Calculated properties

brownmillerite Ca2FeAlO5 by DFT (r2SCAN) → conventional cell volume (36 atoms) 430.9 Å³, volume per atom 11.97 Å³
TiAlMo12 (P2/m) by PET-OMAD-S (machine-learned potential) → conventional cell volume 213.4 Å³, number of formula units Z 1, volume per atom 15.24 Å³
Zn3CdTeSe3 (R3m) by DFT (PBEsol) → conventional cell volume (hexagonal axes) 600.5 Å³, number of formula units Z 3
V12MoWMn2 (I4/mmm) by r2SCAN+rVV10 → conventional cell volume 416.1 Å³, number of formula units Z 2